Calculated properties

When In8P3Sb5 in C222 is calculated with r2SCAN, the cell volume V is 800.3 Å³, the number of formula units Z is 2 and the volume per atom is 25.01 Å³.

When K2SbNbO6 in P4/mmm is calculated with PW91, the volume of the conventional unit cell (Z = 1) is 129.9 Å³ and the volume per atom is 12.99 Å³.

We ran LDA on Pb3ZrSn2O9 in P4/mmm and found that its unit cell volume is 201.8 Å³ and its number of atoms in the cell is 15.

When Mn2Rh5CuB2 in P4/mbm is calculated with r2SCAN, the conventional cell volume is 246.2 Å³, the number of formula units Z is 2 and the volume per atom is 12.31 Å³.

When fluorite-type CoSi2 in Fm-3m is calculated with LDA, the unit-cell volume is 147.7 Å³ and the number of atoms in the cell is 12.

We ran r2SCAN+D3(BJ) on Ta2V3Al in R-3m and found that its conventional cell volume (hexagonal axes) is 266.5 Å³ and its number of formula units Z is 3.

When Gd3Au3Sb4 in I-43d is calculated with PBE+U, the cell volume (40 atoms) is 1003 Å³.

We ran PBE on Ti4Ni3P8 in P-4m2 and found that its unit cell volume is 204.4 Å³, its number of atoms in the cell is 15 and its volume per atom is 13.63 Å³.